At the DFT-r2SCAN level, Na8SnSi6O18 in R-3m (remark: has imaginary modes) shows a minimum phonon frequency (negative if imaginary) of -98 cm^-1, an ω_max of 1182 cm^-1 and a highest LO phonon frequency at Γ of 1182 cm^-1.
According to DFT-r2SCAN, WP₄ in C2/m has a theoretical density of 6.228 g cm⁻³, an avg. NN distance rNN of 2.244 Å, a cell length a of 10.04 Å, a cell parameter along the b axis of 3.336 Å, a c of 5.170 Å and a cell angle beta (conventional cell) of 108.6 deg.
According to DFT-r2SCAN, Sc8AsP3Te3 in R-3m has an arsenic electric field gradient (Vzz) of 0.44 ×10²¹ V/m², an EFG asymmetry parameter η at the As site of 0.00, an As quadrupolar coupling constant CQ (absolute value) of 3.32 MHz, a highest ν_NQR(As) of 1.66 MHz, a phosphorus electric field gradient (Vzz) of 0.50 ×10²¹ V/m² and an EFG asymmetry parameter η at the P site of 0.33.
According to DFT-r2SCAN, La₆RuRhIr₂ in R3 has an average Bader volume of La of 27.3 Å³, an average Bader volume of Ru of 31.6 Å³, an average Bader volume of Rh of 31.8 Å³ and an average Bader volume of Ir of 33.8 Å³.